Computed values

Compound & Method & Interface energy per unit area [J m-2] \\
\hline
TiAl on Ga2AsSb(001) & r²SCAN & 0.33 \\